Ba5Rh2Au [I4/mcm, no. 140] | DFT (r2SCAN) | ⟨q_Bader⟩(Ba) 0.95 e | ⟨q_Bader⟩(Rh) -1.57 e | ⟨q_Bader⟩(Au) -1.60 e
Ca2PdNiZn [Imm2], +3% biaxial strain in the (001) plane | DFT (LDA) | DOS near E_F (about ±0.2 eV) 0.478 states/eV per atom | E_strain 10.94 meV per atom | average in-plane stress (σ_xx + σ_yy)/2 (tensile > 0) 3.179 GPa
LaIrAs [I41md, no. 109] | r2SCAN+rVV10 | bulk modulus K 129 GPa
La2YTaO7 [Cmcm, no. 63] | DFT (r2SCAN) | hole effective mass along the a axis 1.4 m_e | hole eff. mass (b direction) 3.7 m_e | effective mass of holes in the c direction 6.9 m_e
C6H8CdN10O4 [C2/c, no. 15] | r2SCAN+rVV10 | slope of E_g versus pressure -90.7 meV/GPa | computed bandgap volume deformation potential α_V 1.65 eV | computed rate of change of the minimum vertical gap with the natural logarithm of volume 1.62 eV | incompressibility K 18.2 GPa
Hf3SnSe8 [R-3m, no. 166] | rev-vdW-DF2 | ΔH_f -1.05 eV atom⁻¹
TlCaSCl [R3m] | r2SCAN+rVV10 | electron effective mass 1.20 m_e
K2NiF4-type Ba2RuO4 [I4/mmm, no. 139] | DFT (r2SCAN) | ΔH_f -2.30 eV atom⁻¹
C18H12Lu2O14 [P-1, no. 2], self-trapped hole (STH) | r2SCAN+rVV10 | self-trapping energy 1.21 eV | energy level above the valence band maximum 2.87 eV | structural distortion energy ΔE_dist 1.66 eV | hopping barrier 0.70 eV
Cs2BaMnBr6 [P-3m1, no. 164] | SCAN+rVV10 | computed E_g 3.15 eV
BaLaRuIn2 [P4/mmm, no. 123] | DFT (r2SCAN) | size of the Ru NMR quadrupolar coupling C_Q 134 MHz | highest Ru NQR frequency 40.2 MHz | electric field gradient V_zz at In -27.0 ×10²¹ V/m² | In quadrupolar asymmetry parameter η_Q 0.73 | size of the In NMR quadrupolar coupling C_Q 504 MHz | highest In NQR frequency 80.2 MHz
Ta2WMn [Fm-3m] | DFT (r2SCAN) | interband ε_2 at 3 eV 23 | interband ε_2 at 5 eV 16